r2SCAN+D3(BJ) predicts that CaPbF4 (space group P4/nmm, tetragonal) has a conventional cell volume (Z = 2) of 181.3 Å³.
PET-OMat-S (machine-learned potential) predicts that Ti2AlRuN4 (space group P-6m2, hexagonal) has a conventional cell volume of 77.43 Å³ and a number of atoms in the cell of 8.
MACE-MPA-0 (machine-learned potential) gives ilmenite KSbO3 a conventional cell volume (hexagonal axes) of 479.8 Å³ and a number of formula units Z of 6.
PBEsol gives RbNaCuAs (space group Ama2, orthorhombic) a conventional cell volume (Z = 4) of 416.3 Å³.
BEEF-vdW predicts that NaFeO3 (space group R-3) has a conventional cell volume (hexagonal axes) of 344.7 Å³ and a number of formula units Z of 6.
PBEsol predicts that Ti3Te (space group P63/mmc, hexagonal) has a conventional cell volume of 136.0 Å³ and a number of formula units Z of 2.
PET-OMat-S+D3(BJ) (machine-learned potential) gives MgMn4SeTe4 (space group R3m, rhombohedral) a conventional cell volume (hexagonal axes, 30 atoms) of 890.2 Å³.
r2SCAN+rVV10 predicts that K2AgIrCl6 (space group P-3m1, trigonal) has a conventional cell volume of 265.6 Å³, a number of formula units Z of 1 and a volume per atom of 26.56 Å³.